Formula & Symmetry & Theory & Remark & Result \\
\hline
Sr$_3$Au$_4$Sn$_7$ & C2/m, monoclinic & r2SCAN & - & calculated band gap 0.00 eV \\
TiNb2 & C2/m & r2SCAN & elastically unstable & elastic constant (C46) -12.7 GPa \\